Computed values

[G0W0@r²SCAN] chromium(III) arsenate (I4_1md, #109), start: r²SCAN: band gap by G0W0 from r2SCAN = 1.49 eV, least direct gap within one spin by G0W0 from r2SCAN = 2.03 eV, splitting of the conduction edge between the spins by G0W0 from r2SCAN = 0.00 eV, splitting of the valence edge between the spins by G0W0 from r2SCAN = 0.00 eV